{"formula": "orthorhombic As4GeHg2Si", "sg": "Fmm2", "xc": "PET-OMat-S (machine-learned potential)", "unit-cell volume [Å³]": 835.7, "number of formula units Z": 4, "volume per atom [Å³]": 26.11}
{"formula": "chalcopyrite In0.5Ga0.5As", "xc": "HSE06 hybrid DFT", "unit-cell volume (16 atoms) [Å³]": 409.0}
{"formula": "monoclinic Ba2CdSrTe4", "sg": "P2/m", "xc": "PET-OMat-S (machine-learned potential)", "unit-cell volume [Å³]": 311.7, "number of atoms in the cell": 8}
{"formula": "orthorhombic Ca3CuPt3", "sg": "Cmcm", "xc": "r2SCAN meta-GGA", "unit-cell volume (Z = 4) [Å³]": 596.7, "volume per atom [Å³]": 21.31}
{"formula": "tetragonal Bi2BrEuO4", "sg": "P4/mmm", "xc": "r2SCAN meta-GGA", "unit-cell volume [Å³]": 142.2, "number of atoms in the cell": 8}
{"formula": "tetragonal CuMoTi2", "sg": "P4/mmm", "xc": "PET-MAD-S 1.6 (machine-learned potential)", "unit-cell volume (4 atoms) [Å³]": 60.12, "volume per atom [Å³]": 15.03}
{"formula": "monoclinic Bi2Cd3Pd3", "sg": "Pm", "xc": "DFT (PBEsol)", "unit-cell volume (Z = 1) [Å³]": 161.8, "volume per atom [Å³]": 20.23}
{"formula": "monoclinic AsCuO4Tl", "sg": "C2/c", "xc": "r2SCAN meta-GGA", "unit-cell volume (56 atoms) [Å³]": 898.8}
{"formula": "zinc-blende MgTe", "xc": "PBE+D3(BJ)", "unit-cell volume [Å³]": 269.1, "number of atoms in the cell": 8}
{"formula": "monoclinic Cd6Se5Te", "sg": "Cm", "xc": "HSE06 hybrid DFT", "unit-cell volume [Å³]": 720.0, "number of formula units Z": 2, "volume per atom [Å³]": 30.00}
{"formula": "monoclinic AsCd2P3Sn2", "sg": "C2", "xc": "r2SCAN+rVV10", "unit-cell volume [Å³]": 413.6, "number of formula units Z": 2}
{"formula": "hexagonal Be7Mg", "sg": "P-6m2", "xc": "DFT (PBEsol)", "unit-cell volume (8 atoms) [Å³]": 76.58}
{"formula": "tetragonal GeSi2Ta5", "sg": "I4/mcm", "xc": "r2SCAN meta-GGA", "unit-cell volume (Z = 4) [Å³]": 512.0, "volume per atom [Å³]": 16.00}
{"formula": "orthorhombic CeGaO3", "sg": "Pnma", "xc": "r2SCAN meta-GGA", "unit-cell volume (20 atoms) [Å³]": 233.8}
{"formula": "tetragonal BiMnPbSr", "sg": "I4/mmm", "xc": "MACE-MPA-0 (machine-learned potential)", "remark": "not the ground state", "unit-cell volume (Z = 4) [Å³]": 481.8}
{"formula": "trigonal S3TeVW", "sg": "P3m1", "xc": "SCAN+rVV10", "unit-cell volume (Z = 1) [Å³]": 116.7}
{"formula": "cubic BiCuLiRh", "sg": "F-43m", "xc": "DFT (PBE)", "unit-cell volume [Å³]": 265.0, "number of atoms in the cell": 16}
{"formula": "orthorhombic Mg2Na6PU", "sg": "Pmmn", "xc": "r2SCAN meta-GGA", "unit-cell volume [Å³]": 660.0, "number of atoms in the cell": 20, "volume per atom [Å³]": 33.00}
{"formula": "hexagonal AsCTiV", "sg": "P63mc", "xc": "r2SCAN meta-GGA", "unit-cell volume (8 atoms) [Å³]": 99.68}
{"formula": "tetragonal Ag4Te4Ti", "sg": "I-42m", "xc": "HISS+SOC", "unit-cell volume (Z = 2) [Å³]": 536.3}
{"formula": "monoclinic O6TiZr2", "sg": "C2/c", "xc": "r2SCAN meta-GGA", "unit-cell volume [Å³]": 390.6, "number of formula units Z": 4}
{"formula": "MoZrTiN3", "sg": "P3m1", "xc": "SevenNet-0 (machine-learned potential)", "unit-cell volume (Z = 1) [Å³]": 63.64}
{"formula": "cubic Bi", "sg": "Fm-3m", "xc": "r2SCAN+rVV10", "unit-cell volume [Å³]": 123.6, "number of atoms in the cell": 4, "volume per atom [Å³]": 30.89}
{"formula": "hexagonal PdSiZr", "sg": "P-62m", "xc": "r2SCAN+rVV10", "unit-cell volume (9 atoms) [Å³]": 147.1}